| formula | symmetry | functional | formation energy from the elements [eV/atom] |
|---|---|---|---|
| AgCrSe2 | R3m | r2SCANh | -0.7 |
| orthorhombic Nb5Rh | Cmmm, no. 65 | r²SCAN | -0.2 |
| CuZn2PS | P42/nmc | r²SCAN | -0.4 |
| orthorhombic Ba2Cu2La2S4SeTe | Amm2, no. 38 | PBEsol+D3 | -1.7 |